W3VCN in Imm2, -1.5% biaxial strain in the (010) plane
functional: PBEsol+DMFT
Sommerfeld coefficient: 5.802 mJ/(mol K²)

rhombohedral Mo₂V₂Nb in R3̄m, #166
functional: DFT-r2SCAN
E above hull: 32 meV/atom
cohesion energy: 5.50 eV per atom
DOS at the Fermi level: 0.76 per eV per atom
bare Sommerfeld coefficient: 8.95 mJ/(mol K²)
crystallographic density Dx: 8.50 g/cm3